{"formula": "CuMnNiO4", "sg": "#74", "xc": "r2SCAN", "magnetic moment per atom [Bohr magnetons per atom]": 0.57}
{"formula": "B2Mo2Ru", "sg": "#127", "xc": "r2SCAN", "magnetic moment per atom [Bohr magnetons per atom]": 0.00}
{"formula": "NaCaRh4", "sg": "F-43m", "xc": "r2SCAN", "magnetic moment per atom [Bohr magnetons per atom]": 0.21}
{"formula": "O3PbTl4", "sg": "#160", "xc": "r2SCAN", "magnetic moment per atom [Bohr magnetons per atom]": 0.00}